Computed values

KLiSn<sub>2</sub>Br<sub>6</sub> [#146] was studied in DFT-PBEsol, where its m<sub>h</sub>* (harmonic average over directions) equals 0.428 mₑ, its elastic stiffness coefficient c<sub>11</sub> equals 20.40 GPa, its elastic stiffness coefficient c<sub>12</sub> equals 18.25 GPa, its elastic stiffness coefficient c<sub>13</sub> equals 16.51 GPa and its elastic stiffness coefficient c<sub>33</sub> equals 25.67 GPa.
Within DFT-r2SCAN, zirconium cobalt trihydride [#63] is found to have a single-crystal elastic constant C11 of 291 GPa, a single-crystal elastic constant C12 of 89.1 GPa, a single-crystal elastic constant C13 of 124 GPa, a single-crystal elastic constant C22 of 263 GPa, a single-crystal elastic constant C23 of 63.0 GPa and a single-crystal elastic constant C33 of 252 GPa.
C<sub>12</sub>H<sub>12</sub>HgI<sub>2</sub>N<sub>2</sub> [#2] was studied in r2SCAN+rVV10, where its heat of formation equals -0.1 eV atom⁻¹.
BaHo2CuO5 [Pnma] was studied in r2SCAN+U, where its heat of formation equals -3.1 eV atom⁻¹.
Within r2SCAN+U+rVV10, Sb<sub>2</sub>O<sub>2</sub>(C<sub>2</sub>O<sub>4</sub>) [#12] is found to have a volumetric mass density of 4.13 g cm⁻³.
Within r2SCAN+rVV10, La<sub>2</sub>PdTe [#63] is found to have a worst-axis resistivity scaling figure of merit ρ<sub>0</sub> × λ of 56.9 ×10⁻¹⁶ Ω m².
Within r2SCAN+D4, ZnP<sub>2</sub>O<sub>6</sub>N<sub>2</sub>H<sub>6</sub> [#147] is found to have a total magnetic moment per atom of 0.0 μB/atom.
Within DFT-r2SCAN, Mg on Ti's site next to a vacancy of O in anatase TiO2 [I41/amd] is found to have a metastable ε(+/0) − E<sub>v</sub> of 0.15 eV.
Nd<sub>2</sub>AlO<sub>3</sub>N [#107] was studied in DFT-HSE06 (remark: 4f levels left out), where its calculated E<sub>g</sub> (direct) equals 2.08 eV.
Within r2SCAN+U, RaCrF<sub>6</sub> [#12] is found to have a local magnetic moment on Cr of 1.62 μB.
Pu2Hf2O5S2 [I4/mmm] was studied in DFT-r2SCAN, where its local magnetic moment on Pu equals 4.55 μB and its local magnetic moment on S equals -0.05 μB.
Within PET-MAD-S 1.6 (machine-learned potential), Sr<sub>2</sub>Bi<sub>2</sub>Cu<sub>2</sub>S<sub>4</sub>TeSe [#38] is found to have a heat of formation of -1.0 eV atom⁻¹.